Calculated properties

Sc<sub>3</sub>AsS<sub>2</sub> in Immm, #71 was studied in r2SCAN, where its rigidity modulus equals 62.3 GPa, its tensile modulus equals 155 GPa, its Poisson ratio equals 0.24, its volumetric mass density equals 4.07 g/cc, its incompressibility K equals 99.6 GPa and its universal anisotropy index A^U equals 0.75. Within r²SCAN+U+rVV10, sodium manganese chloride (Na<sub>2</sub>MnCl<sub>5</sub>) in Cmcm, #63 is found to have a separation of the two highest valence bands in the VBM spin channel of 0.00 eV.